Calculated properties

At the r²SCAN+rVV10 level, Rb2PmBiS4 [P2/m] shows a me* of 0.46 m_e. According to r2SCAN, CdHfSi2O7 [C2] has a me* of 0.50 m_e. According to LDA, Mo3S2SeTe3 [Cm] has a me* of 0.59 m_e. According to r2SCAN, YSe2 [P2_1/c] has a me* of 0.40 m_e. At the PBEsol level, BSi2P [I-42d] (remark: doubtful: the gap is so narrow that the bands may be inverted) shows a me* of 0.29 m_e. At the r2SCAN level, CaTaO2N [Pmc2_1] shows a me* of 0.87 m_e. According to r2SCAN, Li4B4TeSSe6 [P1] has a me* of 0.43 m_e. At the r2SCAN level, LiYHf2N4 [Cmcm] shows a me* of 0.43 m_e. At the PBEsol level, Ag2AlGaSe4 [I-4] (-0.8% biaxial strain in the (001) plane) shows a me* of 0.08 m_e. According to r²SCAN+rVV10, YInTe3 [Ama2] has a me* of 0.37 m_e. At the LMBJ level, YScAl2N4 [I-4m2] (remark: doubtful) shows a me* of 0.52 m_e. At the r2SCAN level, 15R-SiC (uniaxially strained by +1.6% along [1-100], zero transverse strain) shows a me* of 0.35 m_e. In the lab, unstrained SiC (15R, R3m) shows an electron mass of 1 m_e. At the r2SCAN level, Ga4GeO4 [Cmc2_1] shows a me* of 0.21 m_e. According to HSE06, NiPbBr6 [R-3] has a me* of 0.51 m_e. According to r2SCAN, Mg2ZnSe2Te [Cmc2_1] has a me* of 0.18 m_e. At the LDA level, Ba3SSe2 [Immm] (remark: doubtful) shows a me* of 0.39 m_e.